With r2SCAN, quasi-harmonic to first order, we obtain for xenotime-type LuPO4 a r2SCAN thermal pressure coefficient at 300 K of 2.13 MPa/K.
Calculations on tetragonal YPO4 with r2SCAN, quasi-harmonic to first order yield a r2SCAN thermal pressure coefficient at 300 K of 1.78 MPa/K.